DFT results

According to r2SCAN, monoclinic RbTaO3 in C2/m has a depth of the electron polaron state below the conduction band minimum of 1.19 eV and a self-trapping energy of the electron polaron of 0.36 eV. At the r²SCAN+rVV10 level, InSb2Se in P21/m shows a Drude plasma frequency of 3.15 eV, a r.m.s. Fermi speed of 7.01 ×10⁵ m/s, a ρ·λ of 37.3 ×10⁻¹⁶ Ω m², a lowest plasma frequency ω$_p$ of 1.14 eV, a highest plasma frequency ω$_p$ in any direction of 4.80 eV and a ρλ along the most favorable axis of 17.0 ×10⁻¹⁶ Ω m². At the r²SCAN+rVV10 level, Rb$_2$NpO$_4$ in I4/mmm, #139 shows an enthalpy of formation of -2.74 eV atom⁻¹. At the WC level, A15 trichromium silicide shows a density of states N(E) averaged over approximately E$_F$ ± 0.2 eV of 0.692 states/eV per atom.